Simulation summary

Crystal & Space group & Case & Method & Result & measured \\
\hline
Ni$_5$Al$_3$ & Cmmm & +2% equibiaxial strain in (100), other strain components zero & DFT-PBEsol & lowest optical phonon frequency at Γ (imaginary shown as negative) 114.6 cm^-1 & - \\
Cs$_2$CaMgF$_6$ & Fm$\bar{3}$m & - & DFT-r2SCAN & lowest optical phonon frequency at Γ (imaginary shown as negative) 87.29 cm^-1; mean clamped-ion dielectric constant 2.334; zero-frequency electronic refractive index (directional average) 1.528; birefringence n$_∥$ − n$_⊥$ relative to the optic axis 0.000 & - \\
rhombohedral KNbO$_3$ & - & under uniaxial strain of -0.75% in the [1$\bar{1}$00] direction & DFT-PBEsol & lowest optical phonon frequency at Γ (imaginary shown as negative) 69.89 cm^-1; mean clamped-ion dielectric constant 5.541; zero-frequency electronic refractive index (directional average) 2.354 & unstrained KNbO3 (Amm2): electronic permittivity 4.69, refractive index 2.3 \\
Ga$_5$Al$_3$TeSe$_7$ & P3m1 & ε$_{biax}$ = -0.75% in the (0001) plane & PET-OMat-S+D3(BJ) (machine-learned potential) & lowest optical phonon frequency at Γ (imaginary shown as negative) 11.67 cm^-1 & - \\